Computed values

Crystal; Symmetry; System; Functional; Net magnetic moment [μB per atom]
monoclinic Nb29Se6S4; #12; -; r²SCAN; 0.0
BaMoF6; -; (11-20) surface slab, about 11 Å thick, orientation given in the ordered crystal's axes, with chlorine in place of the outermost fluorine; r²SCAN; 0.2
trigonal HgNi3O4; #164; -; r²SCANh; 0.0
triclinic BiTeOF7; #2; -; HSEsol; 0.0